With r2SCAN meta-GGA, we obtain for the (110) face of SrAlO(BO3) in Pccn, No. 56 (O-terminated, with O and Al beneath, from the bulk band edges) an E_vac − E_VBM of 7.4 eV. With r2SCAN+rVV10 with HSE06 band edges, we obtain for Li on Cd's site in MgCdTe2 in Cm (site 2a at 0.5 0 0.5) (remark: further charges may be stable) a number of unpaired electrons (q = 0) of 1 and a number of unpaired electrons (q = -1) of 0.00. With MACE-MPA-0 (machine-learned potential), we obtain for Ta2Se5 in C2/m (remark: doubtful: it relaxed to a cell whose proportions differ from the given one's by over 8%) a formation energy from the elements of -0.4 eV per atom. Calculations on Zn4MnO5 in P3m1 with r2SCAN+U yield a magnetic moment per atom of 0.0 Bohr magnetons per atom.